Simulation summary

| Compound | Symmetry | Method | Result |
|---|---|---|---|
| hexagonal Ca2Mg3Al | P63/mmc | r²SCAN | cell volume V 312.5 Å³; number of atoms in the cell 12 |
| orthorhombic Y2NiB10 | Pbam | PBE | cell volume V 254.8 Å³; number of formula units Z 2 |
| trigonal CsRb3K2As2 | P3m1 | r²SCAN | cell volume V 333.3 Å³; number of formula units Z 1 |
| cubic ZrIr2 | Fd-3m | PET-OMat-S (machine-learned potential) | cell volume V 409.1 Å³; number of formula units Z 8 |
| monoclinic Zn4HgS4Te | Cm | Stillinger-Weber (force field) | cell volume V (20 atoms) 447.8 Å³; volume per atom 22.39 Å³ |
| orthorhombic BaSnS3 | Pnma | r2SCAN+rVV10 | cell volume V (Z = 4) 488.6 Å³; volume per atom 24.43 Å³ |
| orthorhombic Sc2Pd8P | Immm | r²SCAN | cell volume V 345.4 Å³; number of formula units Z 2 |
| tetragonal KCoSe2 | I-42d | r2SCAN+rVV10 | cell volume V (16 atoms) 394.7 Å³; volume per atom 24.67 Å³ |
| orthorhombic La2InGe3Al4 | Amm2 | r²SCAN | cell volume V 429.9 Å³; number of atoms in the cell 20; volume per atom 21.50 Å³ |
| hexagonal CaPd5 | P6/mmm | LDA | cell volume V 101.8 Å³; number of atoms in the cell 6 |
| CsAuO2 | P63/mmc | MACE-MPA-0 (machine-learned potential) | cell volume V 141.1 Å³; number of formula units Z 2 |
| rhombohedral Ti6CBi | R-3m | r²SCAN | cell volume V (hexagonal axes) 403.2 Å³; number of atoms in the cell 24; volume per atom 16.80 Å³ |
| orthorhombic Ti2MoB4 | Pmmn | r²SCAN | cell volume V 134.1 Å³; number of atoms in the cell 14 |
| TlMoBr2Cl4 | C2 | r2SCAN+U+rVV10 | cell volume V (16 atoms) 445.4 Å³ |
| monoclinic ZnScO2 | P2/m | r²SCAN | cell volume V 122.7 Å³; number of formula units Z 2 |
| Cr3Si-type Mo3Pt | - | EAM (force field) | cell volume V 128.3 Å³; number of atoms in the cell 8 |
| monoclinic Zr5S2 | C2/c | r²SCAN | cell volume V 549.9 Å³; number of atoms in the cell 28; volume per atom 19.64 Å³ |
| orthorhombic GdAuAl | Pnma | PBE+U | cell volume V 258.4 Å³; number of atoms in the cell 12 |
| Cr5Ge | Immm | r²SCAN | cell volume V 314.4 Å³; number of formula units Z 4 |
| tetragonal La5IrIn | P4/mmm | r²SCAN | cell volume V (Z = 1) 218.5 Å³ |
| triclinic CsScGeBr3Cl3 | P1 | PET-MAD-S 1.6 (machine-learned potential) | cell volume V 325.1 Å³; number of formula units Z 1; volume per atom 36.12 Å³ |
| cubic PbZrO3 | - | MACE-MPA-0 (machine-learned potential) | cell volume V (Z = 1) 74.46 Å³ |
| tetragonal PtAgIr6 | P4/mmm | r²SCAN | cell volume V 117.2 Å³; number of atoms in the cell 8 |
| orthorhombic LaRhO3 | - | r²SCAN | cell volume V 250.6 Å³; number of atoms in the cell 20; volume per atom 12.53 Å³ |